First-principles data

With r²SCAN, we obtain for Sc₂V₄Fe₃C₃ in No. 15 an energy above hull of 16 meV/atom, a cohesive energy of 5.74 eV/atom, a states at Fermi level of 0.54 per eV per atom, an unenhanced Sommerfeld coefficient of 15.2 mJ/(mol K²) and a density of 5.63 g/cm³.
With r²SCAN, we obtain for SrLa₁₂Ni₆ in No. 204 an energy above hull of 39 meV/atom, a cohesive energy of 4.21 eV/atom, a states at Fermi level of 1.37 per eV per atom, an unenhanced Sommerfeld coefficient of 61.4 mJ/(mol K²) and a density of 6.09 g/cm³.
With r²SCAN, we obtain for AcTiAsO₂ in No. 63 a vibrational entropy (50 K) of 12.0 J/(mol K), a vibrational entropy (100 K) of 41.5 J/(mol K), a vibrational entropy (200 K) of 96.0 J/(mol K), a vibrational entropy (298 K) of 136.5 J/(mol K), a vibrational entropy (600 K) of 217.5 J/(mol K) and a vibrational entropy (1000 K) of 279.5 J/(mol K).
With PBEsol+DMFT, we obtain for Ti4NbCo5 in P4/mmm (-1.6% biaxial strain in the (100) plane) an electronic heat capacity coefficient γ of 42.65 mJ/(mol K²).
With PBEsol+DMFT, we obtain for Ta₂Cr₂AlC₃ in No. 194 (-1% biaxial strain in the (0001) plane) an electronic heat capacity coefficient γ of 18.688 mJ/(mol K²).
Calculations on LaPtZnGe2 in P4/nmm with r²SCAN yield an energy above hull of 0.0 meV/atom, a cohesive energy of 4.62 eV/atom, a states at Fermi level of 0.29 per eV per atom, an unenhanced Sommerfeld coefficient of 3.40 mJ/(mol K²), a density of 9.16 g/cm³ and a formation energy with spin-orbit coupling of -0.840 eV/atom.
Calculations on Sr₃Au₂Ge₄ in No. 12 with r²SCAN yield an energy above hull of 5 meV/atom, a cohesive energy of 3.81 eV/atom, a states at Fermi level of 0.37 per eV per atom, an unenhanced Sommerfeld coefficient of 7.92 mJ/(mol K²), a density of 6.89 g/cm³ and a formation energy with spin-orbit coupling of -0.738 eV/atom.
Experiment gives BN (hexagonal, P63/mmc) a heat capacity of 19.7 J/(mol K) (298 K). With a learned potential, quasi-harmonic to first order, at constant pressure, on a structure that the potential relaxed and DFT didn't, we obtain for BN in No. 38 a heat capacity at constant pressure at 300 K by a learned potential of 18.4 J/(mol K).